{"formula": "Pt2In3", "sg": "P-3m1, no. 164", "xc": "PBEsol", "electronic density of states near the Fermi level (within about 0.4 eV) [states/eV per atom]": 0.267}
{"formula": "TaVPt2", "sg": "P4/mmm, no. 123", "xc": "HSE06", "electronic density of states near the Fermi level (within about 0.4 eV) [states/eV per atom]": 0.388, "ω_max(Γ) of the simulation cell [cm^-1]": 250.6, "mixing energy relative to VPt and TaPt in the P4/mmm structure [meV per atom]": -38.87}
{"formula": "YSc2PtGa3Ge2", "sg": "Amm2, no. 38", "case": "neutral germanium vacancy, 36 atoms per supercell", "xc": "r2SCAN", "electronic density of states near the Fermi level (within about 0.4 eV) [states/eV per atom]": 0.391}
{"formula": "Ca3V2O7", "sg": "I4/mmm, no. 139", "xc": "r2SCAN", "electronic density of states near the Fermi level (within about 0.4 eV) [states/eV per atom]": 0.297}